Computed values

Compound	Space group	System	Theory	Result	lab value
NiP2O6	C2/c	T/K = 600	r²SCAN+U	frequency below which phonons contribute 50% of κL in 100 nm grains 64 1/cm; frequency below which phonons contribute 90% of κL in 100 nm grains 288 1/cm	-
CrMo3Ru2	R-3m	-	PBEsol	lowest zone-center optical phonon frequency (negative if imaginary) 75.70 1/cm	-
Mg(NO3)2·6H2O	P21/c	-	r²SCAN+rVV10	enthalpy of formation -1.1 eV/atom	formation enthalpy = -2613.3 kJ/mol for Mg(NO3)2(H2O)6 (298 K)
MoPt2Ge2Si	Pmc21	-	r2SCAN	enthalpy of formation -0.5 eV/atom	-